Computed values

Formula  Symmetry  Functional  Result
Y2CoCuGe4  Amm2  r2SCAN meta-GGA  G-modulus 42.7 GPa; Young's modulus 113 GPa; Poisson coefficient 0.32; mass density 6.85 g/cc; hydrostatic bulk modulus 104 GPa; A_U 0.29
BaBe5P4  P-1  r2SCAN meta-GGA  G-modulus 61 GPa; Young's modulus 146 GPa
Na2Mg3(SO4)3(OH)2·4H2O  Cmc2_1  r2SCAN meta-GGA  G-modulus 17.4 GPa; Young's modulus 38.7 GPa; Poisson coefficient 0.11; mass density 2.34 g/cc; hydrostatic bulk modulus 10.4 GPa; A_U 3.8
MgNi2H3  Cmce  r2SCAN meta-GGA  G-modulus 63.3 GPa; Young's modulus 163 GPa; Poisson coefficient 0.29; mass density 5.30 g/cc; hydrostatic bulk modulus 126 GPa; A_U 0.19